Ce5P4S (Immm) was studied in r2SCAN meta-GGA, where its energy above hull equals 3 meV/atom, its cohesive energy equals 5.55 eV/atom, its states at Fermi level equals 0.52 per eV per atom, its unenhanced Sommerfeld coefficient equals 12.2 mJ/(mol K²) and its density equals 5.48 g/cm³.